compound & space group & theory & energy above hull [meV/atom] & cohesive energy [eV/atom] & density [g/cm³] \\
\hline
RuK$_{2}$O$_{2}$F$_{4}$ & C2/m & r²SCAN & 10 & 4.07 & 3.64 \\